First-principles data

MS2 run on Ga2AlBN4 (P-42m) finished: unit cell volume (Z = 1) = 78.31 Å³, volume per atom = 9.789 Å³
GGA-PBE run on trigonal W3MoB8 (P3m1) finished: unit-cell volume = 110.9 Å³, number of formula units Z = 1
r²SCAN+rVV10 run on tetragonal RaBaBi (P4/nmm) finished: cell volume V (Z = 2) = 278.4 Å³, volume per atom = 46.40 Å³
GGA-PBEsol run on monoclinic GeSi2O6 (C2) finished: conventional cell volume = 235.5 Å³, number of atoms in the cell = 18
SevenNet-l3i5 (machine-learned potential) run on tetragonal TaRhCo2 (P4/mmm) finished: unit cell volume = 52.36 Å³, number of formula units Z = 1, volume per atom = 13.09 Å³
r²SCAN+rVV10 run on rhombohedral CuSn15Te16 (R3m) finished: cell volume (hexagonal axes) = 3024 Å³, number of formula units Z = 3
MACE-MPA-0+D3(BJ) (machine-learned potential) run on orthorhombic SiS2 (Ibam) finished: cell volume V = 290.3 Å³, number of atoms in the cell = 12
r²SCAN+U run on NiS3O9 (Cc) finished: unit-cell volume = 722.8 Å³, number of atoms in the cell = 52
PET-OMat-S (machine-learned potential) run on trigonal Ni6AuAg3Sn2 (P3m1) finished: conventional cell volume = 195.1 Å³, number of formula units Z = 1, volume per atom = 16.26 Å³
GGA-PBEsol run on V2MoC2 (Cmc21) finished: cell volume V = 202.0 Å³, number of atoms in the cell = 20
GGA-PBEsol run on trigonal PbGe14Si (P3m1) finished: volume of the unit cell = 379.3 Å³, number of atoms in the cell = 16
DFT-LDA run on antiperovskite Sc3AlC (Pm-3m) finished: volume of the conventional unit cell = 87.01 Å³, number of atoms in the cell = 5, volume per atom = 17.40 Å³
r²SCAN run on La2FeAlO6 (I4/m) (remark: not the ground state) finished: unit cell volume = 230.4 Å³, number of atoms in the cell = 20
GGA-PBEsol run on tetragonal B2NP (I-42d) finished: unit-cell volume (Z = 4) = 135.9 Å³
DFT-LDA run on monoclinic AuSi4Sb2 (C2/m) finished: unit-cell volume = 290.4 Å³, number of atoms in the cell = 14
r²SCAN run on VO2 (P4/nmm) finished: cell volume V = 62.34 Å³, number of formula units Z = 2, volume per atom = 10.39 Å³